Computed values

With r2SCAN shifted to the HSE06 gap, we obtain for Sr$_{2}$NpZrO$_{6}$ (#12) a refractive index at long wavelengths of 1.96, an electronic permittivity of 3.83, a refractive index at 589 nm of 1.99, a birefringence at long wavelengths of 0.020, a birefringence at 589 nm of 0.020 and a Abbe number of 37.
Calculations on K2Te2O5 (P21/c) with r2SCAN shifted to the HSE06 gap yield a refractive index at long wavelengths of 1.87, an electronic permittivity of 3.50, a refractive index at 589 nm of 1.92, a birefringence at long wavelengths of 0.088, a birefringence at 589 nm of 0.097 and a Abbe number of 26.